Calculated properties

r2SCAN gives ScNb2Mg (space group P4/mmm) a lowest optical phonon at the zone centre (negative if imaginary) of 145.8 cm⁻¹.

r2SCAN predicts that Hg₄STe₃ (space group P3m1, #156) has a formation energy of -0.17 eV/atom.

r²SCAN+U gives W₃Fe₂Mn₆O₁₈ (space group P1, #1) a formation energy of -2.07 eV/atom.

PBEsol gives CoPt₅Mn₂ (space group P3m1, #156) a volume of 14.1 Å³/atom.